{"formula": "Si (100) with a KMnF3 (100) overlayer", "xc": "r²SCAN+rVV10", "shortest distance across [Å]": 1.68, "interface dipole [eV]": -1.94}
{"formula": "Ca2PaScP4", "sg": "P2/m", "xc": "r²SCAN", "mean electron effective mass [m_e]": 0.42}
{"formula": "Sr4Sn3VO12", "sg": "Fmmm", "xc": "r²SCAN+U", "field gradient Vzz (V) [×10²¹ V/m²]": 10.3, "field gradient's asymmetry (V)": 0.22, "quadrupole coupling size (V) [MHz]": 12.9, "highest NQR line (V) [MHz]": 2.75}
{"formula": "Ag5PTe2Se4", "sg": "Amm2", "xc": "HSE06", "calculated band gap with spin-orbit coupling [eV]": 0.00}
{"formula": "glassy Sb–Te–Se (32 at.% Sb, 62 at.% Te and 6 at.% Se)", "xc": "r²SCAN with HSE06's shift", "remark": "a learned potential made the glass", "refractive index at 1550 nm": 4.889}
{"formula": "ScMg3Cu8", "sg": "R3m", "xc": "r²SCAN", "volume [Å³/atom]": 14.2}
{"formula": "Ti17O24N6", "sg": "C2", "xc": "r²SCAN+U", "energy above hull [meV/atom]": 29, "density [g/cm³]": 3.89}
{"formula": "ScNbO4", "sg": "Pnc2", "case": "holes", "xc": "HSE06 with spin–orbit coupling", "remark": "The holes are so heavy that they may hop rather than move in bands, which the calculation assumes", "Seebeck coefficient at 300 K (doping 1e+18 per cm³) [μV/K]": 767, "Seebeck coefficient at 300 K (doping 1e+19 per cm³) [μV/K]": 569, "Seebeck coefficient at 300 K (doping 1e+20 per cm³) [μV/K]": 371, "Seebeck coefficient at 300 K (doping 1e+21 per cm³) [μV/K]": 179}
{"formula": "BaZn2Sn2", "sg": "P4/nmm", "case": "Mössbauer signal from 119Sn nuclei", "xc": "r²SCAN", "mean isomer shift against CaSnO3 or SnO2 [mm/s]": 2.06}
{"formula": "AlInAs2 (001) [zincblende (100)] with a PrCd (100) overlayer", "xc": "r²SCAN+rVV10", "shortest distance across [Å]": 2.80, "interface dipole [eV]": -1.01}
{"formula": "Cu2CdGeTe3S", "sg": "Cm", "xc": "r²SCAN", "lattice thermal conductivity along a at 300 K by the Boltzmann equation in r2SCAN [W/(m K)]": 4.21, "lattice thermal conductivity along b at 300 K by the Boltzmann equation in r2SCAN [W/(m K)]": 3.91, "lattice thermal conductivity along c at 300 K by the Boltzmann equation in r2SCAN [W/(m K)]": 3.74, "free path beyond which half of the heat is carried at 300 K by the Boltzmann equation in r2SCAN [nm]": 109.8, "mean lattice thermal conductivity with one isotope of each element at 300 K by the Boltzmann equation in r2SCAN [W/(m K)]": 3.87, "share of the heat-carrying phonons' scattering that is by four-phonon collisions at 300 K by the Boltzmann equation in r2SCAN [%]": 13.2}
{"formula": "ordered Al0.5Ga1.5Te3", "sg": "P1", "xc": "PBEsol", "remark": "doubtful", "mean electronic relative permittivity": 11.13, "long-wavelength refractive index (mean over directions)": 3.336}
{"formula": "cubic Pb2ScTaO6", "sg": "Fm-3m", "xc": "HSE06", "calculated band gap [eV]": 3.65}
{"formula": "LiBC", "sg": "P6_3/mmc", "xc": "r²SCAN", "strongest infrared line [cm-1]": 1175, "strongest infrared line's intensity [km/mol]": 2492, "total infrared intensity [km/mol]": 3299, "highest polar longitudinal frequency [cm-1]": 1277}
{"formula": "Y2GaSn", "sg": "Amm2", "xc": "r²SCAN", "states at Fermi level with spin-orbit coupling [per eV per atom]": 0.64}
{"formula": "Ba2GaSnP", "sg": "P2_1/m", "xc": "r²SCAN+rVV10", "mean phonon frequency (Ba) [cm-1]": 79, "mean phonon frequency (Ga) [cm-1]": 142, "mean phonon frequency (Sn) [cm-1]": 93, "mean phonon frequency (P) [cm-1]": 225}